Simulation summary

We ran r2SCAN on PdPtCuAg (space group R3m) and found that its real dielectric function ε1(633 nm) is -7.6 and its imaginary part of the dielectric constant at a wavelength of 633 nm is 18.